First-principles data

[the study of adsorption in HSE06 (starting from r2SCAN+rVV10's structures)] orthorhombic MoAg2O4(010) slab [Pnma], slab: large: HSE06 adsorption energy of H2O = -0.52 eV